Calculated properties

We ran r2SCAN on BaMg4In2 (R-3m) and found that its EFG Vzz (Ba) is -1.98 ×10²¹ V/m², its asymmetry parameter η of the Ba EFG tensor is 0.00, its unsigned quadrupole coupling constant (QCC) of Ba is 11.3 MHz, its highest-frequency Ba NQR line is 5.66 MHz, its EFG Vzz (In) is 1.64 ×10²¹ V/m² and its asymmetry parameter η of the In EFG tensor is 0.00.